Computed values

antiperovskite Ca3SnO in No. 221; B1WC; volume of the conventional unit cell: 109.3 Å³; number of formula units Z: 1; volume per atom: 21.86 Å³
Ba4Ag4ZnCoO4Se4 in Cmmm; PBEsol; cell volume V: 687.2 Å³; number of formula units Z: 2
B2NP in No. 160; PET-OMAD-S (machine-learned potential); unit cell volume (hexagonal axes): 104.1 Å³; number of formula units Z: 3
YZnF5 in No. 15; r²SCAN; cell volume: 406.3 Å³; number of atoms in the cell: 28
Fr3CsCuBr3 in No. 38; PBEsol; cell volume V (16 atoms): 774.3 Å³
NaHg2Cl5 in No. 1; r2SCAN+rVV10; conventional cell volume: 221.7 Å³; number of formula units Z: 1; volume per atom: 27.71 Å³
ScSiO2N in No. 12; r²SCAN; cell volume V (Z = 4): 214.0 Å³; volume per atom: 10.70 Å³
Cd2Hg2SeS3 in Cm; PBEsol; volume of the conventional unit cell: 416.3 Å³; number of atoms in the cell: 16; volume per atom: 26.02 Å³
tetragonal BaWO4; optB86b-vdW; unit cell volume: 401.3 Å³; number of formula units Z: 4
IrCuZnGa in No. 119; HSE06; unit cell volume (8 atoms): 107.7 Å³
Al2TeS in No. 12; LDA; unit-cell volume: 407.7 Å³; number of formula units Z: 4; volume per atom: 25.48 Å³
Cu2ZnSnSSe3 in No. 1; PET-OMat-S (machine-learned potential); unit cell volume (8 atoms): 183.5 Å³; volume per atom: 22.94 Å³
MgSbO3 in R-3; PBEsol; volume of the conventional unit cell (hexagonal axes): 371.3 Å³; number of atoms in the cell: 30; volume per atom: 12.38 Å³
AgHg2GaS4 in Pmn21; r2SCAN+rVV10; cell volume (16 atoms): 373.6 Å³; volume per atom: 23.35 Å³
C7Cl5F3 in Cm; r2SCAN+rVV10; unit cell volume: 509.4 Å³; number of formula units Z: 2
Ba2Ag5BiSe5S in No. 8; PET-MAD-S 1.6+D3(BJ) (machine-learned potential); volume of the unit cell (28 atoms): 707.3 Å³; volume per atom: 25.26 Å³